Calculated properties

crystal, space group, method, formation energy [eV atom⁻¹]
Pt5Au3, Pmmm, r2SCAN meta-GGA, 0.06
C10H7ClO, Pna21, r2SCAN+rVV10, -0.13
CaGa7, C2/m, r2SCAN meta-GGA, -0.12
Ti5TaSb2, P-4m2, r2SCAN meta-GGA, -0.39